* rutile hafnium oxide, F dopant on an O site: r2SCAN with HSE06 band edges zero-phonon line for hole capture in charge state 0 5.14 eV, Franck–Condon shift for hole capture at charge 0 0.85 eV, avg. phonon energy (h⁺ capture at q = 0) 77 meV, S (Huang–Rhys, lower bound) for h⁺ capture at q = 0 11.0, classical activation barrier to radiationless hole capture at a centre of charge 0 5.41 eV, peak emission energy E_em for hole capture at charge 0 (if radiative) 4.29 eV